CsTaS<sub>3</sub> (Pnma) by r2SCAN+rVV10 -> nearest-neighbour bond length d(Ta–S) 2.21 Å, nearest-neighbour bond length d(Cs–S) 3.53 Å
orthorhombic LuFeO3 (Pnma), (100) surface, 8.3 Å film by PBEsol (remark: doubtful: the cells may be in different spin or electronic states, so their differences needn't come from the stated change) -> net spin moment 0.59 μ_B/atom
PtS2 (R-3m), interstitial H by r2SCAN+rVV10 with HSE06 band edges -> zero-phonon line for hole capture in charge state 0 1.39 eV, reorganization energy for hole capture by the q = 0 defect 0.72 eV, emission peak energy for radiative hole capture in charge state 0 0.67 eV, emission FWHM at 300 K for hole capture in charge state 0 0.47 eV
K<sub>2</sub>ThAu<sub>2</sub>Te<sub>4</sub> (C2/m) by PBEsol -> formation energy per atom -0.83 eV atom⁻¹